| Formula | Space group | Method | Remark | Total magnetic moment [μB per formula unit] |
|---|---|---|---|---|
| CaFeCoSiGe | #99 | r2SCAN | another spin order may be lower | 2.19 |
| Cr3Ni3Rh2 | Immm | r2SCAN | - | 0.00 |
| PuZnPO | #166 | r2SCAN | - | 0.00 |
| monoclinic aluminum niobate | #12 | r²SCAN+D4 | - | 0.00 |
| scheelite-type RbTcO4 | I41/a | r2SCAN | - | 0.00 |
| Mn2Au3Cu | P4/mmm | LDA (VWN) | - | 0.00 |
| Pr₃InO | #221 | r²SCAN+rVV10 | 4f moments left out | 0.00 |
| NaMnVF₆ | #102 | HSE06 | other calculations of this phase find no net moment | 7.00 |